{"formula": "KScF4", "sg": "C2/m", "xc": "r²SCAN", "remark": "without LO-TO splitting", "ω_max(Γ) [cm^-1]": 607}
{"formula": "CaNi2AgZn2", "sg": "P-3m1", "xc": "HSE06", "remark": "without LO-TO splitting", "ω_max(Γ) [cm^-1]": 213}
{"formula": "karelianite (divanadium trioxide)", "case": "(10-10) biaxial strain, ε = -2.4%", "xc": "PET-OMat-S (machine-learned potential)", "remark": "without LO-TO splitting", "ω_max(Γ) [cm^-1]": 675}
{"formula": "cubic lead manganite", "xc": "r²SCAN+U", "remark": "has imaginary modes; without LO-TO splitting", "ω_max(Γ) [cm^-1]": 482}
{"formula": "divanadium hydride", "sg": "C222, orthorhombic", "xc": "HSE06", "remark": "without LO-TO splitting", "ω_max(Γ) [cm^-1]": 1598}
{"formula": "La2ZrO5", "sg": "Pnma, orthorhombic", "xc": "r²SCAN", "remark": "without LO-TO splitting", "ω_max(Γ) [cm^-1]": 657}
{"formula": "Co9CuSn2", "sg": "P-3m1, trigonal", "xc": "MACE-MPA-0 (machine-learned potential)", "remark": "without LO-TO splitting", "ω_max(Γ) [cm^-1]": 230}
{"formula": "ZnP2N4", "sg": "R-3, rhombohedral", "xc": "r²SCAN", "remark": "without LO-TO splitting", "ω_max(Γ) [cm^-1]": 1202}
{"formula": "tetrachloroplumbane", "sg": "C2/c, monoclinic", "xc": "HSE06+D3(BJ)", "remark": "without LO-TO splitting", "ω_max(Γ) [cm^-1]": 352}
{"formula": "Ga3AlP2Sb2", "sg": "P3m1", "case": "on the lattice of Ga3AlAs2Sb2", "xc": "GGA-PBEsol", "remark": "without LO-TO splitting", "ω_max(Γ) [cm^-1]": 389}
{"formula": "ordered Mg0.2Cd0.2Hg0.6S", "sg": "R3m, rhombohedral", "xc": "r²SCAN", "remark": "without LO-TO splitting", "ω_max(Γ) [cm^-1]": 359}
{"formula": "Ca4Ag3F12", "sg": "Im-3, cubic", "xc": "r²SCAN", "remark": "without LO-TO splitting", "ω_max(Γ) [cm^-1]": 402}